Computed values

With r²SCAN+rVV10, we obtain for GaAu₂AgTe₄ in No. 121 an electronic DOS at the Fermi energy of 0.59 per eV per atom.